First-principles data

Tl2MgBrCl3 (Immm)
functional: HSE06
computed minimum direct band gap: 4.67 eV
computed band gap including spin-orbit coupling: 4.06 eV
computed minimum vertical band gap in the presence of SOC: 4.39 eV

PuOF (plutonium oxyfluoride) (#129)
functional: r²SCAN
computed minimum direct band gap: 0.56 eV
computed band gap including spin-orbit coupling: 0.51 eV